DFT results

As measured, BaLaFeO4 (K2NiF4 type, I4/mmm) has a Néel temperature of 341 K. BaLaFeO4 in Pnma was studied in r²SCAN, where its TN equals 93 K, its TMF equals 300 K, its TCW equals -314 K, its magnon bandwidth W equals 32 meV, its speed of the fastest magnons equals 14 km s⁻¹ and its lowest spin-wave speed c_min equals 4.6 km s⁻¹.